{"formula": "SrCaMg2O8", "sg": "P-1, #2", "xc": "r2SCAN", "volume of the unit cell [Å³]": 138.1, "number of formula units Z": 1}
{"formula": "Zr3Ga3Al2", "sg": "Pmmm, #47", "xc": "HSE06", "volume of the unit cell (Z = 1) [Å³]": 145.2}
{"formula": "Ga4N3P", "sg": "P-6m2, #187", "xc": "r2SCAN+D3(BJ)", "volume of the unit cell (Z = 1) [Å³]": 141.2}
{"formula": "scandium niobate", "sg": "C2/m, #12", "xc": "r2SCAN", "volume of the unit cell [Å³]": 328.8, "number of formula units Z": 4}
{"formula": "Fe2STe", "sg": "P4mm", "xc": "r2SCAN+D3(BJ)", "volume of the unit cell [Å³]": 74.39, "number of formula units Z": 1, "volume per atom [Å³]": 18.60}
{"formula": "RaPo", "sg": "P6_3/mmc, #194", "xc": "r2SCAN", "volume of the unit cell (Z = 4) [Å³]": 408.2}
{"formula": "Te2Se", "sg": "C2, #5", "xc": "PET-OMat-S (machine-learned potential)", "remark": "doubtful: it relaxed to a cell whose proportions differ from the given one's by over 8%", "volume of the unit cell (Z = 2) [Å³]": 193.3, "volume per atom [Å³]": 32.22}
{"formula": "Zr3P2Te2", "sg": "R-3m, #166", "xc": "r2SCAN+rVV10", "volume of the unit cell (hexagonal axes) [Å³]": 982.4, "number of atoms in the cell": 42}
{"formula": "CsMnOSe", "sg": "P4/nmm, #129", "xc": "BEEF-vdW", "remark": "not the ground state", "volume of the unit cell [Å³]": 213.7, "number of atoms in the cell": 8}
{"formula": "TmPdAs", "sg": "Pnma, #62", "xc": "r2SCAN", "volume of the unit cell (Z = 4) [Å³]": 222.5, "volume per atom [Å³]": 18.54}
{"formula": "CdZnSc4O8", "sg": "F-43m", "xc": "PBEsol", "volume of the unit cell [Å³]": 688.5, "number of formula units Z": 4}
{"formula": "HfTa2NbC4", "sg": "C2/m, #12", "xc": "PBEsol", "volume of the unit cell (16 atoms) [Å³]": 179.8}
{"formula": "BSb", "sg": "P63mc", "xc": "PBEsol", "volume of the unit cell [Å³]": 70.66, "number of atoms in the cell": 4}
{"formula": "PbTiI6", "sg": "P-3m1, #164", "xc": "r2SCAN+rVV10", "volume of the unit cell [Å³]": 1426, "number of atoms in the cell": 32}
{"formula": "Zn6S2SeTe3", "sg": "P3m1, #156", "xc": "r2SCAN+D3(BJ)", "volume of the unit cell (12 atoms) [Å³]": 288.8}
{"formula": "LuAgOSe", "sg": "Ibca", "xc": "r2SCAN+rVV10", "volume of the unit cell (Z = 8) [Å³]": 559.7, "volume per atom [Å³]": 17.49}
{"formula": "WMoO4", "sg": "Imm2", "xc": "PBEsol", "volume of the unit cell (12 atoms) [Å³]": 202.3, "volume per atom [Å³]": 16.85}
{"formula": "ScPdPtSn", "sg": "F-43m", "xc": "PBEsol", "volume of the unit cell (16 atoms) [Å³]": 275.6, "volume per atom [Å³]": 17.22}
{"formula": "Ge3Si", "sg": "Pmm2, #25", "xc": "PBEsol", "volume of the unit cell (8 atoms) [Å³]": 175.9}
{"formula": "TeAsBr", "sg": "P3m1, #156", "xc": "SCAN+rVV10", "volume of the unit cell [Å³]": 85.91, "number of atoms in the cell": 3}
{"formula": "Cu2GaSe2I", "sg": "Cmc2_1, #36", "xc": "r2SCAN+rVV10", "volume of the unit cell (Z = 4) [Å³]": 554.9, "volume per atom [Å³]": 23.12}
{"formula": "GaAl5N6", "sg": "P31m, #157", "xc": "PBE", "volume of the unit cell [Å³]": 129.8, "number of atoms in the cell": 12}
{"formula": "SrZnGeO4", "sg": "I-4, #82", "xc": "PBEsol", "volume of the unit cell [Å³]": 199.2, "number of formula units Z": 2}
{"formula": "vaterite-type lutetium borate", "sg": "C2/c, #15", "xc": "PBE0", "volume of the unit cell (60 atoms) [Å³]": 628.8, "volume per atom [Å³]": 10.48}
{"formula": "Li18Pb5Si3", "sg": "P3m1, #156", "xc": "PET-OMat-S (machine-learned potential)", "volume of the unit cell [Å³]": 472.0, "number of atoms in the cell": 26}
{"formula": "GeSi3O8", "sg": "P321, #150", "xc": "rigid-ion Morse (force field)", "volume of the unit cell [Å³]": 422.8, "number of atoms in the cell": 24}
{"formula": "InSc2N3", "sg": "P-3m1, #164", "xc": "PET-OMat-S (machine-learned potential)", "volume of the unit cell (6 atoms) [Å³]": 72.14}
{"formula": "SrCd2O3", "sg": "Cmmm, #65", "xc": "PBEsol", "volume of the unit cell [Å³]": 190.9, "number of atoms in the cell": 12, "volume per atom [Å³]": 15.91}
{"formula": "Cs3AgTe", "sg": "P6_3/m, #176", "xc": "PBEsol", "volume of the unit cell (Z = 2) [Å³]": 463.5}
{"formula": "PdNiIn2", "sg": "P3m1, #156", "xc": "PET-OMat-S (machine-learned potential)", "volume of the unit cell (Z = 1) [Å³]": 77.23, "volume per atom [Å³]": 19.31}
{"formula": "HfZr2Se6", "sg": "P-31c, #163", "xc": "PET-OMat-S+D3(BJ) (machine-learned potential)", "volume of the unit cell (18 atoms) [Å³]": 438.2}
{"formula": "C14 Laves phase TiFe2", "sg": "P6_3/mmc, #194", "xc": "r2SCAN", "volume of the unit cell (Z = 4) [Å³]": 159.6, "volume per atom [Å³]": 13.30}